Al1 Zn1 Zr2 (Amm2) was studied in PBEsol, where its cell volume equals 150.5 Å³, its number of formula units Z equals 2 and its volume per atom equals 18.81 Å³. Cu1 Te2 Y1 (P3m1) was studied in PET-OMAD-S (machine-learned potential), where its cell volume equals 108.7 Å³ and its number of formula units Z equals 1. Within r2SCAN+rVV10, LaOBr (P4/nmm) is found to have a cell volume (6 atoms) of 127.3 Å³. Within PET-OMAD-S (machine-learned potential), As1 Nb2 P1 (Imm2) is found to have a cell volume of 131.1 Å³ and a number of formula units Z of 2.